Calculated properties

Ca(BC4N4)2·3H2O (space group P-1) was studied in r²SCAN+rVV10, where its Pugh's ductility index (B/G) equals 1.20, its longitudinal acoustic velocity equals 3.52 km s⁻¹, its transverse sound velocity equals 2.21 km s⁻¹, its mean sound velocity v_m equals 2.43 km s⁻¹, its θ_Debye equals 304 K and its minimal lattice thermal conductivity (k_min) equals 0.78 W/m·K. C8H9NO2S (space group P-1) was studied in r²SCAN+rVV10 shifted to the HSE06 gap, where its photon energy hν at the 1 per micron onset of direct absorption equals 4.30 eV, its theoretical absorption edge offset above E_g equals 0.11 eV, its photon energy hν at the 10 per micron onset of direct absorption equals 4.55 eV, its direct optical absorption coefficient α at λ = 589 nm equals 0.00 per μm and its ideal solar cell efficiency for a 0.5 μm thick absorber with direct absorption only equals 0.0 %. Within r2SCAN, Na3PdIn3O8 (space group R-3m) is found to have an average partial charge on sodium by Bader partitioning of 0.87 e, an average partial charge on palladium by Bader partitioning of 1.42 e, an average partial charge on indium by Bader partitioning of 1.89 e and an average partial charge on oxygen by Bader partitioning of -1.21 e. N on O's site in Al2MoO6 (space group P42/mnm) (site 8j at 0.3 0.3 0.33, in the growth that favours it most) was studied in r²SCAN with HSE06 band edges, where its E_form at the VBM (q = +3) equals 1.47 eV, its E_form at the VBM (q = +2) equals 2.47 eV, its E_form at the VBM (q = 0) equals 3.71 eV and its E_form at the VBM (q = -1) equals 4.74 eV. Within HSE06, CaMg3Se4 (space group Pm-3m) is found to have a theoretical band gap of 2.35 eV. Within r2SCAN, InOsO4 (space group P2/c) is found to have a net magnetization of 0.00 μB/atom. KAuPSe2S (space group C2/m) was studied in r²SCAN+rVV10, where its effective mass of electrons equals 0.34 m_0. Ag6Ge2O7 (space group P21) was studied in r2SCAN, where its electron m* at 19° relative to the a axis equals 0.67 m_0 and its conduction-band effective mass normal to that direction equals 0.43 m_0.